Computed values

formula; space group; method; remark; result
β-tungsten oxide (W10O29); -; DFT (LDA); -; unit-cell volume (78 atoms) 1055 Å³
Na8Sr3MgNi4F24; P1; DFT-r2SCAN; -; "unit-cell volume 503.2 Å³; number of formula units Z 1; volume per atom 12.58 Å³"
Na2Ag2Sn; R-3m; DFT-r2SCAN; -; "unit cell volume (hexagonal axes) 317.6 Å³; number of formula units Z 3"
cubic PbZrO3; Pm-3m; DFT-PBEsol; -; "cell volume 70.92 Å³; number of formula units Z 1"
Tl2LiAlH6; Fm-3m; LAK; -; "cell volume 522.9 Å³; number of atoms in the cell 40"
ScHfO; P4/nmm; optB86b-vdW; -; "cell volume V 88.48 Å³; number of formula units Z 2; volume per atom 14.75 Å³"
Ti3ZnC; P6_3/mmc; PET-OMat-S (machine-learned potential); -; "volume of the conventional unit cell 142.9 Å³; number of atoms in the cell 10"
Ta5Pt; C2/m; DFT-r2SCAN; -; cell volume V (Z = 2) 209.4 Å³
Zr2Se3Te; C2/m; rev-vdW-DF2; -; "conventional cell volume 636.2 Å³; number of formula units Z 4"
MgLaAgGe2; F222; r2SCAN+SOC; -; "unit-cell volume 429.8 Å³; number of formula units Z 4; volume per atom 21.49 Å³"
Sr2ZnO3; P4_2/mcm; DFT-r2SCAN; -; conventional cell volume (Z = 2) 203.5 Å³
Se; C2/m; vdW-DF2; -; cell volume (4 atoms) 133.4 Å³
Ba2MgO2I2; I4/mmm; LAK; -; "volume of the conventional unit cell 380.3 Å³; number of formula units Z 2; volume per atom 27.16 Å³"
CSi7; P3m1; MEAM (force field); -; "cell volume 139.8 Å³; number of formula units Z 1"
Ni6CuAl3; P2_1/m; DFT-r2SCAN; -; volume of the unit cell (Z = 2) 225.4 Å³
Na2TeO4; Pbcn; r2SCAN+rVV10; -; "unit-cell volume 358.1 Å³; number of atoms in the cell 28"
Au2SbSe3; P-1; r2SCAN+rVV10; -; "unit-cell volume 639.1 Å³; number of atoms in the cell 24"
Ca2HfO4; I4/mmm; DFT-r2SCAN; -; "volume of the conventional unit cell 197.0 Å³; number of atoms in the cell 14"
breithauptite (NiSb); P6_3/mmc; DFT-PBEsol; -; "conventional cell volume 67.34 Å³; number of formula units Z 2"
Ba4SrO5; I4/m; rigid-ion Morse (force field); -; "conventional cell volume 400.6 Å³; number of formula units Z 2"
NaInSe2; R-3m; DFT-r2SCAN; -; "cell volume V (hexagonal axes, Z = 3) 289.1 Å³; volume per atom 24.09 Å³"
Hf3NiP; Cmcm; DFT-HSE06; -; unit cell volume (Z = 4) 371.5 Å³
Cr2MoRh9; P-3m1; DFT-HSE06; doubtful; "cell volume V 163.9 Å³; number of atoms in the cell 12"
Ti4GaAs; P-6m2; DFT-r2SCAN; -; conventional cell volume (Z = 1) 93.84 Å³
Ge3S2Se; P4/mmm; DFT-PBEsol; -; "cell volume V 238.6 Å³; number of formula units Z 2"
AgBi2TeO8; C2/m; DFT-r2SCAN; -; "cell volume V 334.3 Å³; number of atoms in the cell 24"
Y3Zn2In2; C2/m; DFT-r2SCAN; -; "unit cell volume 346.2 Å³; number of formula units Z 2"
Ca2PbI6; P-31m; rVV10; -; "unit-cell volume 369.3 Å³; number of formula units Z 1; volume per atom 41.04 Å³"
rock-salt GeSe; Fm-3m; DFT (LDA); -; "unit cell volume 168.2 Å³; number of atoms in the cell 8; volume per atom 21.03 Å³"
UIrSn; P-62m; DFT-r2SCAN; -; unit cell volume (9 atoms) 193.2 Å³
AuSiP; P63mc; DFT-r2SCAN; -; "conventional cell volume 122.0 Å³; number of formula units Z 2"
CoAgSi2; Pmn2_1; MACE-MPA-0 (machine-learned potential); -; unit cell volume (8 atoms) 113.0 Å³